Simulation summary

With r2SCAN+rVV10, we obtain for KSbSe2 (C2/c) a lightest principal electron mass of 0.329 m_e, a m*e along the heaviest axis of 2.821 m_e, a conduction-band density of states effective mass of 1.045 m_e, an energy separation to the next conduction band at the CBM of 0.16 eV, a hole effective mass in the lightest direction of 0.709 m_e and a highest hole effective mass in any crystal direction of 2.07 m_e.

With r²SCAN, we obtain for alpha-SnS a lightest principal electron mass of 0.19 m_e, a m*e along the heaviest axis of 0.31 m_e, a conduction-band density of states effective mass of 0.36 m_e, an energy separation to the next conduction band at the CBM of 0.00 eV, a smallest vertical gap to the next band up among states near the conduction band edge of 0.00 eV and a hole effective mass in the lightest direction of 0.22 m_e. Experiment gives it an electron mass of 0.45 m_e (density-of-states, approximate) and a hole mass of 0.95 m_e (orthorhombic, density-of-states).